AgAu4Bi [F-43m] by HSE06 hybrid DFT -> theoretical band gap with SOC 0.00 eV